DFT results

According to r²SCAN+rVV10, MgAg2O4 in I41/a has a net moment of 0.00 μB/formula unit.

At the DFT-r2SCAN level, Pd3CuAl6 in P-3m1 shows a M_tot per f.u. of 0.00 μ_B.

According to DFT-r2SCAN, CuPt2Mo in Pmmm has a net magnetic moment of 0.00 μB/formula unit.

At the MS-PBEl level, GaNi3Co4 in I4/mmm (remark: another spin order may be lower) shows a net moment per formula unit of 8.51 μB.

At the DFT-HSE06 level, Co2AgBO4 in I-42m (remark: not the ground state) shows a magnetic moment of 6.0 μB/formula unit.

According to DFT-r2SCAN, Re2B in I4/mcm has a total magnetic moment of 0.00 μB/formula unit.

At the DFT-r2SCAN level, AlW2Ti in Fm-3m shows a net magnetic moment of 0.5 μB/formula unit.

At the DFT-r2SCAN level, potassium metaarsenate in Pbcn shows a net magnetic moment of 0.00 μB per formula unit.

According to DFT-r2SCAN, Na2W4O13 in C2 has a net moment per formula unit of 0.00 μB.

At the r²SCAN+rVV10 level, BeZn3Te4 in P-43m shows a magnetic moment of 0.00 μB per formula unit.

According to r²SCAN+rVV10, PuHgRbTe3 in P21/m has a total magnetic moment of 5.00 μB per formula unit.

According to DFT-PBEsol, cubic Laves phase Fe2Gd has a total spin moment of 4.10 μB/formula unit.

According to r²SCAN+rVV10, LuLiK2Cl6 in Fm-3m has a M_tot per f.u. of 0.00 μ_B.

According to r²SCANh, CsMgSb in P4/nmm has a net moment per formula unit of 0.00 μB.

According to r²SCAN+rVV10, Bi2K5Sb2 in C2/m has a magnetic moment of 0.00 μB/formula unit.

According to DFT-r2SCAN, CdPd2Ca2 in Immm has a total spin moment of 0.00 μB per formula unit.

At the DFT-r2SCAN level, Sn3CoMn2O9 in C2/c shows a M_tot per f.u. of 0.00 μ_B.

According to DFT (LDA), NiIrFe2 in P2/m (remark: not the ground state) has a magnetic moment per formula unit of 4.33 μB.

At the r²SCAN+rVV10 level, In4PbTe3 in I4/mcm shows a magnetic moment of 0.00 μB/formula unit.

At the r²SCAN+U+rVV10 level, manganese chloride in P-3m1 shows a total spin moment of 0.00 μB/formula unit.

At the DFT-r2SCAN level, SnGa2MoTa8 in C2/c shows a total magnetic moment per formula unit of 0.00 μB.

At the DFT-PBEsol level, CrNi2Te4 in C2/m (remark: another spin order may be lower) shows a total magnetic moment per formula unit of 2.36 μB.

At the DFT-r2SCAN level, T2-Al2MgC2 in P-3m1 shows a total magnetic moment per formula unit of 0.00 μB.

According to DFT-HSE06, potassium tetrafluoromanganate(III) in P4/mmm has a magnetic moment per formula unit of 0.00 μB.

According to DFT-PBEsol, VCo in P63/mmc has a total magnetic moment of 0.23 μB per formula unit.

At the r²SCAN+rVV10 level, SnSe in R-3m shows a magnetic moment per formula unit of 0.00 μB.

At the r²SCAN+rVV10 level, ZnGe2Se in R3m shows a magnetic moment per formula unit of 0.00 μB.

According to DFT-r2SCAN, W2InN5 in Cc has a total spin moment of 0.00 μB/formula unit.

At the DFT-r2SCAN level, Li2Mn2C12O12·2H2O in P21/c shows a total magnetic moment of 0.00 μB per formula unit.

At the r²SCAN+rVV10 level, PtPdAs4 in P21/c shows a M_tot per f.u. of 0.00 μ_B.

According to DFT-r2SCAN, La2TiVS6 in P21/c has a total spin moment per formula unit of 0.00 μB.

At the DFT-r2SCAN level, Al3Na2KF12 in C2/m shows a total spin moment per formula unit of 0.00 μB.